At the DFT-LDA level, a freestanding sheet of Br2Cd (bilayer, one layer rotated by 180°, Br directly above Br) shows a bilayer E_bind per unit area of 0.057 J/m².